1. ZnCs₆S₄ (P6₃mc): r²SCAN+rVV10 electron density of states mass 0.48 m_e, effective density of conduction states at 300 K 8.3e+18 per cm³, distance to the next conduction band 0.62 eV, hole mass 3.0 m_e, hole density of states mass 2.5 m_e, effective density of valence states at 300 K 9.8e+19 per cm³
2. TaCoSr₂O₆ (C2/m): r²SCAN+U electron density of states mass 5.3 m_e, effective density of conduction states at 300 K 3.1e+20 per cm³, distance to the next conduction band 0.00 eV, hole mass 4.1 m_e, hole density of states mass 17 m_e, effective density of valence states at 300 K 1.8e+21 per cm³
3. CeRbCs₂F₆ (P2₁/c): r²SCAN+U electron density of states mass 16 m_e, effective density of conduction states at 300 K 1.6e+21 per cm³, distance to the next conduction band of its spin 0.00 eV, distance to the conduction bottom of the other spin 0.02 eV, hole density of states mass 28 m_e, effective density of valence states at 300 K 3.7e+21 per cm³
4. MgHgS2 (Cm): r2SCAN electron density of states mass 0.19 m_e, effective density of conduction states at 300 K 2e+18 per cm³, distance to the next conduction band 1.02 eV, hole mass 1.3 m_e, hole density of states mass 2.2 m_e, effective density of valence states at 300 K 8.5e+19 per cm³
5. Hg2ReO5(OH) (Cm): r²SCAN+rVV10 electron density of states mass 0.67 m_e, effective density of conduction states at 300 K 1.4e+19 per cm³, distance to the next conduction band 1.21 eV, hole mass 3.3 m_e, hole density of states mass 10 m_e, effective density of valence states at 300 K 8.1e+20 per cm³
6. C₂₀H₁₂Br₂N₂ (P1̄): r²SCAN+rVV10 electron density of states mass 11 m_e, effective density of conduction states at 300 K 9e+20 per cm³, distance to the next conduction band 0.04 eV, hole mass 3.5 m_e, hole density of states mass 3.3 m_e, effective density of valence states at 300 K 1.5e+20 per cm³
7. Sn3PS4Cl3 (R3): r²SCAN+rVV10 electron density of states mass 5.2 m_e, effective density of conduction states at 300 K 2.9e+20 per cm³, distance to the next conduction band 0.35 eV, hole mass 0.87 m_e, hole density of states mass 5.2 m_e, effective density of valence states at 300 K 2.9e+20 per cm³
8. Rb₂SeCl₆ (Fm3̄m): r²SCAN+rVV10 electron density of states mass 1.4 m_e, effective density of conduction states at 300 K 4e+19 per cm³, distance to the next conduction band 1.00 eV, hole mass 2.3 m_e, hole density of states mass 8.9 m_e, effective density of valence states at 300 K 6.7e+20 per cm³
9. MoTl₂LiCl₆ (R3̄m): r²SCAN+U+rVV10 electron density of states mass 2.1 m_e, effective density of conduction states at 300 K 7.6e+19 per cm³, distance to the next conduction band of its spin 0.04 eV, hole mass 5.0 m_e, hole density of states mass 6.1 m_e, effective density of valence states at 300 K 3.8e+20 per cm³
10. RbY(NH2)4 (C2/c): r2SCAN electron density of states mass 0.48 m_e, effective density of conduction states at 300 K 8.4e+18 per cm³, distance to the next conduction band 1.40 eV, hole mass 6.3 m_e, hole density of states mass 13 m_e, effective density of valence states at 300 K 1.2e+21 per cm³
11. CuFeBr4 (C2221): r²SCAN+U+rVV10 electron density of states mass 12 m_e, effective density of conduction states at 300 K 1e+21 per cm³, distance to the next conduction band of its spin 0.01 eV, hole mass 5.1 m_e, hole density of states mass 8.3 m_e, effective density of valence states at 300 K 6e+20 per cm³
12. AlBe₂LiS₄ (I4̄2m): r2SCAN electron density of states mass 0.47 m_e, effective density of conduction states at 300 K 8.1e+18 per cm³, distance to the next conduction band 0.00 eV, hole mass 1.0 m_e, hole density of states mass 2.8 m_e, effective density of valence states at 300 K 1.2e+20 per cm³
13. Rb5AuO2Se (P4/mmm): r²SCAN+rVV10 electron density of states mass 1.6 m_e, effective density of conduction states at 300 K 5.1e+19 per cm³, distance to the next conduction band 2.06 eV, hole mass 2.8 m_e, hole density of states mass 7.0 m_e, effective density of valence states at 300 K 4.6e+20 per cm³
14. Tl₂GeSe₂S (C2/m): r²SCAN+rVV10 electron density of states mass 1.1 m_e, effective density of conduction states at 300 K 2.9e+19 per cm³, distance to the next conduction band 0.35 eV, hole mass 0.70 m_e, hole density of states mass 2.1 m_e, effective density of valence states at 300 K 7.7e+19 per cm³
15. InCuSb₂Se₅ (Cmc2₁): r²SCAN+rVV10 electron density of states mass 0.24 m_e, effective density of conduction states at 300 K 2.9e+18 per cm³, distance to the next conduction band 0.36 eV, hole mass 0.76 m_e, hole density of states mass 1.7 m_e, effective density of valence states at 300 K 5.4e+19 per cm³
16. double perovskite OsTbBa₂O₆: r2SCAN electron density of states mass 1.5 m_e, effective density of conduction states at 300 K 4.5e+19 per cm³, distance to the next conduction band of its spin 0.63 eV, hole mass 2.1 m_e, hole density of states mass 3.2 m_e, effective density of valence states at 300 K 1.5e+20 per cm³